Ca2GaSbSe5 (Cmc21) by r2SCAN+rVV10 => energy above hull 43 meV/atom, cohesive energy 3.91 eV/atom, density 4.94 g/cm³, formation energy with spin-orbit coupling -1.268 eV/atom
Y4Co3Cu (Pmm2) by r²SCAN => shear modulus 24.9 GPa, Young's modulus 66.6 GPa, Poisson ratio 0.34, density 5.87 g/cm³, hydrostatic bulk modulus 67.0 GPa, universal anisotropy index 0.37